With r2SCAN, we obtain for Hg2GeSiAs4 (#82) a conventional cell volume of 395.7 Å³, a number of formula units Z of 2 and a volume per atom of 24.73 Å³. Calculations on intermetallic TbRh4Co (#63) with PBE yield a unit cell volume (Z = 4) of 386.6 Å³. Calculations on CdAlAsSe (#25) with r2SCAN+rVV10 yield a unit cell volume (4 atoms) of 101.1 Å³ and a volume per atom of 25.28 Å³. With r2SCAN, we obtain for K4Er(P3O9)2Cl·3H2O (#176) a volume of the conventional unit cell of 1023 Å³, a number of formula units Z of 2 and a volume per atom of 13.12 Å³.